Simulation summary

Compound, Symmetry, Case, measured, Functional, Remark, Result
sodalite-type strontium sulfoaluminate, "I-43m, no. 217", -, -, r²SCAN, signs depend on the cell's orientation, d14 coefficient for second-harmonic generation -0.22 pm/V
monoclinic Sr2Ge3O8, "P21/c, no. 14", -, -, r²SCAN, -, m_e* 0.47 m_e
monoclinic Tl2Ag(CO3)2, "C2/m, no. 12", -, -, r²SCAN, -, maximum spin moment within an atomic sphere 0.25 μ_B
tetragonal Bi3O4Br, "P4/mmm, no. 123", "substitutional Cd impurity at the Bi site (8-fold site), on 1 of 12 sublattice sites", -, MS1, -, calculated largest E_g near the Fermi energy 1.160 eV; calculated gap between the highest occupied and lowest unoccupied levels 0.000 eV
tetragonal hafnium oxide (HfO2), "P42/nmc, no. 137", -, "HfO2 (PbCl2 type, Pnma): bulk modulus 340 GPa", r²SCAN, -, bulk modulus K 201 GPa
Ga7AlAs8, F-43m, "neutral Ga vacancy, site 4a at 0 0 0, Ga-rich", -, r²SCAN, -, E_f 3.8 eV
tetragonal CaHfNi2, "P4/mmm, no. 123", -, -, r²SCAN, -, mean density of states in a window of roughly ±0.2 eV centred on E_F 0.611 states/eV per atom; Fermi-surface average of v_F 4.342 10⁵ m/s; polarization-averaged intraband plasma energy 4.619 eV; unscreened plasma energy in the basal plane 4.942 eV; c-axis Drude plasma frequency 3.896 eV; ⟨ρλ⟩ (orientational average) 11.99 10⁻¹⁶ Ω m²
rhombohedral Ga4B3As7, "R3m, no. 160", -, -, r²SCAN, -, lowest zone-center optical phonon frequency (negative if imaginary) 43.62 cm^-1; Tr(κ_L)/3 at 300 K 30.72 W m⁻¹ K⁻¹; lattice contribution to the thermal conductivity normal to the c axis at 300 K 33.80 W m⁻¹ K⁻¹; lattice contribution to the c-axis thermal conductivity at 300 K 24.56 W m⁻¹ K⁻¹; average lattice thermal conductivity of the isotopically pure crystal at 300 K 31.58 W m⁻¹ K⁻¹
monoclinic C20H11NO2, "C2/c, no. 15", -, -, r2SCAN+rVV10 shifted to the HSE06 gap, -, static refractive index n(0) 2.02; high-frequency dielectric constant 4.07; refractive index at 589 nm 2.18; long-wavelength refractive-index anisotropy 0.633; Δn at 589 nm 0.877; threshold energy for direct absorption of 1 per micrometer 2.75 eV
tetragonal K4ReO5, "I4, no. 79", -, -, r²SCAN, -, Re quadrupolar coupling constant C_Q (absolute value) 3316 MHz; position of the highest-frequency peak in the rhenium NQR spectrum 995 MHz
rhombohedral ordered ZnSe0.5Te0.5, "R-3m, no. 166", at the lattice parameters of Sn2SeTe, -, PBEsol, "doubtful: a control may not isolate what it is meant to, or may not be quite as described", lowest zone-center optical phonon frequency (negative if imaginary) -67.24 cm^-1
monoclinic KCuCrSe2S, "P21/m, no. 11", -, -, r²SCAN, -, atomic volume 22 Å³/atom
LaZrAl4, F-43m, -, -, r²SCAN, -, elastic constant C11 182 GPa; elastic constant C12 43.5 GPa; elastic constant C44 53.6 GPa
BeP2, C2/c, "S on P's site, site 8f at 0.17 0.06 0.92, in the growth that favours it most", -, r2SCAN with HSE06 band edges, -, defect formation energy at mid-gap 1.79 eV
tetragonal TmBi2O4Br, "P4/mmm, no. 123", negative charge carriers (e⁻), -, r2SCAN + spin-orbit coupling, -, maximum S²σ/τ at 300 K 2.3 ×10¹⁰ W/(m K² s); maximum S²σ/τ at 600 K 6.4 ×10¹⁰ W/(m K² s); maximum S²σ/τ at 900 K 11 ×10¹⁰ W/(m K² s)
Th3Al2, P4/mbm, -, -, r²SCAN, -, DOS at the Fermi level (SOC included) 1.25 per eV per atom